Within DFT-r2SCAN, a neutral carbon antisite on the aluminum site (CAl) in tetragonal Al2Mn2LaC (P4/mmm) (24-atom cell) (remark: doubtful: the cell may not be fully relaxed) is found to have a net spin moment of the cell of 17.54 μB and a largest spin moment on one atom of 2.523 μB.